Calculated properties

## orthorhombic Ga3 Si2 Y3 in #63
r2SCAN results
formation energy: -0.7 eV/atom

## cubic ZrB12(100)/orthorhombic Cs2Se3(010) interface
r²SCAN+rVV10 with HSE06 band edges results
remark: this method failed a lab check: a barrier's change between two metals on one substrate
electron barrier: 0.293 eV
hole barrier: 1.35 eV

## monoclinic Cd2 Cl1 P3 in #15
r²SCAN + SOC results
undoped Seebeck coefficient (best conducting, 900 K): -176 μV/K
undoped Seebeck coefficient (second, 900 K): -544 μV/K
undoped Seebeck coefficient (third, 900 K): -231 μV/K

## tetragonal Ag2 Y1 Zn2 in #139
HSE06 results
volume: 20 Å³/atom

## orthorhombic Mn1 Ni1 O2 in #65, at 8 GPa
LDA results
density of states within about 0.2 eV of the Fermi level: 0.734 states/eV per atom
spin polarisation near the Fermi level: 13.28 %
largest spin moment on one atom: 3.743 μB

## rhombohedral Ag4 Pb1 in #166
HSE06 results
volume: 21 Å³/atom

## trigonal Fe1 Mn1 in #164
HSE06 results
density of states within about 0.2 eV of the Fermi level: 0.784 states/eV per atom
mean Fermi velocity: 4.378 10⁵ m/s

## tetragonal TiAlN2(001) [rock salt (100)]/cubic TaN(100) junction
r²SCAN+rVV10 results
work of separation: 1.94 J/m²
shortest distance across: 2.15 Å
contact potential: -1.46 eV

## rhombohedral Cd1 Hg1 Se2 in #160
PBEsol results
remark: without LO-TO splitting
highest zone-center phonon: 180 cm-1

## monoclinic Mg1 N3 O9 in #9
r2SCAN results
magnetic moment: 0.1 μB/atom

## monoclinic Ga2O3, N_O-Sn_Ga
r2SCAN results
lowest energy found relative to the nearest pair (charge 0, 3.64 Å apart): 0.34 eV

## RbAu2Tl2 in C2/m
r2SCAN results
field gradient Vzz (Rb): -4.71 ×10²¹ V/m²
field gradient's asymmetry (Rb): 0.48
quadrupole coupling size (Rb): 15.2 MHz
highest NQR line (Rb): 7.89 MHz
field gradient Vzz (Tl): -9.54 ×10²¹ V/m²
field gradient's asymmetry (Tl): 0.23